Calculated properties

Crystal	Symmetry	Case	Functional	Result
HgPtCl6	C2/m	sheet, 2 layers	HSE06+D3	energy of cleavage 0.18 J m⁻²
Ag1 Au2 Mg3 Y3	#189	-	DFT (r2SCAN)	bulk modulus 72 GPa